First-principles data

Task: estimate the r2SCAN+rVV10 result for Hf2PaNa3Te6 [P-1].
Answer: nearest neighbours (Hf–Te) 2.87 Å, nearest neighbours (Pa–Te) 3.08 Å and nearest neighbours (Na–Te) 3.09 Å